First-principles data

ordered Hf0.75Zr0.25O2 (space group P1), (001) surface
functional: r2SCAN+rVV10
surface energy: 1.9 J/m²